{"formula": "Sr2LiRbBr6", "sg": "R3", "xc": "r2SCAN with spin–orbit coupling", "valence spin splitting [meV]": 0.00, "conduction spin splitting [meV]": 0.00}
{"formula": "AgPb2IBr4", "sg": "C2/m", "xc": "r2SCAN with spin–orbit coupling", "valence spin splitting [meV]": 0.00, "valence spin splitting coefficient α [eV Å]": 0.00, "conduction spin splitting [meV]": 0.00, "conduction spin splitting coefficient α [eV Å]": 0.00}
{"formula": "PtLi2K3F9", "sg": "P-3m1", "xc": "r2SCAN with spin–orbit coupling", "valence spin splitting [meV]": 0.00, "valence spin splitting coefficient α [eV Å]": 0.00, "conduction spin splitting [meV]": 0.00, "conduction spin splitting coefficient α [eV Å]": 0.00}
{"formula": "VNa3O2S2", "sg": "Pbca", "xc": "r2SCAN with spin–orbit coupling", "valence spin splitting [meV]": 0.00, "valence spin splitting coefficient α [eV Å]": 0.00, "conduction spin splitting [meV]": 0.00, "conduction spin splitting coefficient α [eV Å]": 0.00}